Computed values

According to r²SCAN, intermetallic Sc2Ni2Sn [P4/mbm] has a spin polarisation of the current, negative for the minority spin of 0.0 %, a lowest plasma frequency of any direction of 3.11 eV, a highest plasma frequency of any direction of 6.03 eV, a resistivity times mean free path of 12.6 10⁻¹⁶ Ω m², a resistivity times mean free path, along the best axis of 7.5 10⁻¹⁶ Ω m² and a resistivity times mean free path, along the worst axis of 19.1 10⁻¹⁶ Ω m².